Computed values

r2SCAN gives the (001) surface of BaTi4O9 (Pmmn) (ending in 2 O over O) a filled surface-state position with respect to the VB maximum of 0.12 eV and a directionally averaged tensile surface stress of 2.4 N/m.